DFT results

hafnon (HfSiO<sub>4</sub>), (Si<sub>Hf</sub>–Si<sub>Hf</sub>) defect complex
functional: hybrid DFT (HSE06)
remark: some electrons of Si_Hf–Si_Hf(-4) may be the host's own; Si_Hf–Si_Hf(-4) may not be converged
net magnetic moment of the defect with charge -4: 0 μB